Simulation summary

[r²SCAN] Ni2 Y1 Zn3 [P6/mmm]: product of resistivity and electron mean free path along the c direction = 6.561 10⁻¹⁶ Ω m²
[r²SCAN] AgZn3 [I4/mmm]: product of resistivity and electron mean free path along the c direction = 9.644 10⁻¹⁶ Ω m²
[PBEsol] Mg4AuAl [I422]: product of resistivity and electron mean free path along the c direction = 10.61 10⁻¹⁶ Ω m²
[PBEsol] Ba1 Cd5 [P6/mmm]: product of resistivity and electron mean free path along the c direction = 13.13 10⁻¹⁶ Ω m², polycrystalline Poisson's ratio ν (Hill average) = 0.295, longitudinal sound velocity vl (polycrystalline) = 3.181 km s⁻¹, shear sound speed (polycrystalline) = 1.714 km s⁻¹, elastic Debye temperature θD = 194.0 K
[r²SCAN] LuIr2Al3 [P6/mmm]: product of resistivity and electron mean free path along the c direction = 8.299 10⁻¹⁶ Ω m²
[PBEsol] Cu1 In2 Pt3 [P-3m1], on the lattice of Pt3Ag2Cu: product of resistivity and electron mean free path along the c direction = 8.773 10⁻¹⁶ Ω m²
[r²SCAN] Ge1 Ni2 Pd1 Si2 [P4mm], on the lattice of PtPdNi2Si2: product of resistivity and electron mean free path along the c direction = 10.04 10⁻¹⁶ Ω m²
[PBEsol] Au1 Ge3 Sr1 [I4mm]: product of resistivity and electron mean free path along the c direction = 67.00 10⁻¹⁶ Ω m²